Task: estimate the r²SCAN result for ordered Sc2Se0.5S2.5 (C2/m) (at T = 300 K).
Answer: lattice thermal conductivity within one 100 nm grain (a) 2.9 W/(m K), lattice thermal conductivity within one 100 nm grain (b) 6.2 W/(m K) and lattice thermal conductivity within one 100 nm grain (c) 1.9 W/(m K)

Task: estimate the r2SCAN+U result for Mn2 O9 Sr3 Ti1 (P-3m1) (at T = 600 K).
Answer: lattice thermal conductivity within one 100 nm grain (a) 3.9 W/(m K), lattice thermal conductivity within one 100 nm grain (b) 3.9 W/(m K) and lattice thermal conductivity within one 100 nm grain (c) 3.7 W/(m K)

Q: What does r2SCAN+U give for CaMnO3 (R-3) (at 600 K)?
A: The lattice thermal conductivity within one 100 nm grain (a) is 4.2 W/(m K), the lattice thermal conductivity within one 100 nm grain (b) is 4.2 W/(m K) and the lattice thermal conductivity within one 100 nm grain (c) is 3.0 W/(m K).

Task: estimate the r²SCAN result for Nd1 O1 Sb1 Zn1 (P4/nmm) (at T = 600 K).
Answer: lattice thermal conductivity within one 100 nm grain (a) 1.8 W/(m K), lattice thermal conductivity within one 100 nm grain (b) 1.8 W/(m K) and lattice thermal conductivity within one 100 nm grain (c) 0.71 W/(m K)